Calculated properties

Calculations on the In0.125Al0.875As–Al0.25Ga0.75As0.8125Sb0.1875 heterointerface, pseudomorphic on In0.6875Ga0.3125P(001) with HSE06+SOC yield an electron barrier from the first layer into the second of -0.0651 eV, a hole barrier from the first layer into the second of -0.545 eV, a calculated first layer's gap of 1.91 eV and a calculated second layer's gap of 1.30 eV.

Calculations on the GaSb–InAs0.1875P0.625Sb0.1875 heterointerface, pseudomorphic on GaSb(001) with HSE06+SOC yield an electron barrier from the first layer into the second of -0.562 eV, a hole barrier from the first layer into the second of 0.549 eV, a calculated first layer's gap of 0.589 eV and a calculated second layer's gap of 0.576 eV.

With HSE06+SOC, we obtain for the In0.1875Al0.6875Ga0.125N–GaN heterointerface, pseudomorphic on ZnO(0001) an electron barrier from the first layer into the second of -0.285 eV, a calculated first layer's gap of 3.688 eV and a calculated second layer's gap of 3.036 eV.

With HSE06+SOC, we obtain for the In0.4375Ga0.5625As–GaAs0.375Sb0.625 heterointerface, pseudomorphic on InP(001) an electron barrier from the first layer into the second of 0.509 eV, a hole barrier from the first layer into the second of -0.488 eV, a calculated first layer's gap of 0.627 eV and a calculated second layer's gap of 0.648 eV.

With HSE06+SOC, we obtain for GaAs0.75Sb0.25/AlAs on In0.375Al0.625As(001) an electron barrier from the first layer into the second of 0.240 eV, a hole barrier from the first layer into the second of 0.756 eV, a calculated first layer's gap of 0.742 eV and a calculated second layer's gap of 1.74 eV.

With HSE06+SOC, we obtain for the In0.6875Al0.3125As0.8125P0.1875–In0.625Al0.25Ga0.125As0.5P0.5 heterointerface, pseudomorphic on InP(001) an electron barrier from the first layer into the second of 0.0870 eV, a hole barrier from the first layer into the second of 0.115 eV, a calculated first layer's gap of 1.17 eV and a calculated second layer's gap of 1.37 eV.

Calculations on the In0.8125Ga0.1875As–In0.5625Al0.4375As heterointerface, pseudomorphic on In0.875Al0.125As(001) with HSE06+SOC yield an electron barrier from the first layer into the second of 0.530 eV, a hole barrier from the first layer into the second of 0.162 eV, a calculated first layer's gap of 0.351 eV and a calculated second layer's gap of 1.04 eV.

With HSE06+SOC, we obtain for the AlAs0.875Sb0.125–AlAs heterointerface, pseudomorphic on AlAs(001) an electron barrier from the first layer into the second of 0.0488 eV, a hole barrier from the first layer into the second of 0.297 eV, a calculated first layer's gap of 1.65 eV and a calculated second layer's gap of 1.99 eV.

Calculations on the SrZr0.5Ti0.5O3–SrSn0.25Ti0.75O3 heterointerface, pseudomorphic on SrTiO3(001) with a dielectric-dependent hybrid+SOC (remark: this method failed a lab check: barrier for electrons) yield an electron barrier from the first layer into the second of -0.720 eV.

Calculations on Al0.625Ga0.375As/Ge on Ge(110) with HSE06+SOC (remark: this method failed a lab check: barrier for electrons) yield an electron barrier from the first layer into the second of -0.239 eV.

With HSE06+SOC, we obtain for Si0.375Ge0.625/Si on Si0.875Ge0.125(001) an electron barrier from the first layer into the second of -0.304 eV, a hole barrier from the first layer into the second of 0.598 eV, a calculated first layer's gap of 0.754 eV and a calculated second layer's gap of 1.05 eV.

Calculations on the InP–In0.125Al0.75Ga0.125As heterointerface, pseudomorphic on InP(001) with HSE06+SOC yield an electron barrier from the first layer into the second of 0.460 eV, a hole barrier from the first layer into the second of -0.184 eV, a calculated first layer's gap of 1.384 eV and a calculated second layer's gap of 1.660 eV.